Calculations on Hf4InGeN2 (P-6m2) with BEEF-vdW yield a cell volume V of 129.7 Å³, a number of atoms in the cell of 8 and a volume per atom of 16.21 Å³. Calculations on Rh4PtGa5 (P4/mmm) with r²SCAN yield a cell volume V of 138.2 Å³ and a number of atoms in the cell of 10. With GFN1-xTB (tight binding), we obtain for Al2PAs (R3m) a cell volume V (hexagonal axes) of 257.4 Å³ and a number of formula units Z of 3. Calculations on NiGaAl (F-43m) with r2SCAN+rVV10 yield a cell volume V (Z = 4) of 176.2 Å³. Calculations on Pt4CuAl3 (P4/mmm) with r²SCAN yield a cell volume V of 113.0 Å³, a number of atoms in the cell of 8 and a volume per atom of 14.13 Å³. With optB88-vdW, we obtain for V5Au (Cmmm) a cell volume V (Z = 2) of 168.0 Å³. With PET-OMat-S (machine-learned potential), we obtain for URh2Si2 (P4/nmm) a cell volume V of 165.0 Å³ and a number of formula units Z of 2. Calculations on Pb2SnS2Te (P3m1) with PET-MAD-S 1.6 (machine-learned potential) yield a cell volume V of 172.0 Å³ and a number of formula units Z of 1. Calculations on Pt7Pb (Fm-3m) with OFR2 yield a cell volume V of 511.5 Å³, a number of formula units Z of 4 and a volume per atom of 15.99 Å³. Calculations on TlHoTe2 (R-3m) with r2SCAN+rVV10 yield a cell volume V (hexagonal axes) of 404.0 Å³ and a number of atoms in the cell of 12. With vdW-DF3-opt2, we obtain for Sc3SeS (P2/m) a cell volume V (10 atoms) of 203.3 Å³. Calculations on YAlMoN4 (I222) with r²SCAN yield a cell volume V of 187.6 Å³ and a number of atoms in the cell of 14.